Calculated properties

RbCrCl3 (Pm-3m)
functional: r²SCAN+rVV10
magnetic moment: 0.80 μB/atom

B1 Pt3 Sr1 (P4mm)
functional: r²SCAN
magnetic moment: 0.00 μB/atom

As1 Pd4 (P-42$_{1}$c)
functional: r²SCAN
magnetic moment: 0.00 μB/atom

Ba1 Zn1 (Cmcm)
functional: r²SCAN
magnetic moment: 0.00 μB/atom

Na7 S13 Sb6 (R-3)
functional: r²SCAN
magnetic moment: 0.00 μB/atom

O4 Si1 Sn1 (P2/c)
functional: r²SCAN
magnetic moment: 0.00 μB/atom

Gd2 O7 Os1 (Cmcm)
functional: r²SCAN
magnetic moment: 0.00 μB/atom

Ba2ZnPN (P21/m)
functional: r²SCAN
magnetic moment: 0.00 μB/atom

Li1 Na1 Tl1 (P-3m1)
functional: r²SCAN
magnetic moment: 0.00 μB/atom

Lu1 Ni1 Sb1 (F-43m), lattice parameters set to ScNiSb values
functional: GGA-PBEsol
magnetic moment: 0.00 μB/atom

Tl3VBr5 (P63/mcm)
functional: r²SCAN+U
magnetic moment: 0.00 μB/atom

gamma-aluminium oxide hydroxide (Cmc2$_{1}$)
functional: r²SCAN+rVV10
magnetic moment: 0.00 μB/atom